Calculated properties

crystal	space group	case	method	result
C1 Si2 Sn5	No. 156	under 4 GPa	optB86b-vdW	average volume per atom 25 Å³/atom
D1a WNi4	-	-	DFT-r2SCAN	L* value 83; CIE 1976 a* coordinate -2; b* value -2; CIE 1976 a,b chroma 3
Gd1 N1 Sc2 Zn1	No. 123	under 2.5 GPa	DFT-PBEsol	magnetic moment per atom 1.5 μB/atom
Al3 Ge4 Ru8 Si3	No. 129	-	DFT-r2SCAN	crystallographic density D_x 8.49 g/cm^3; decomposition energy ΔE_d (compound minus competing phases) 31 meV atom⁻¹; cohesion energy 5.61 eV/atom; total DOS at the Fermi energy 0.18 per eV per atom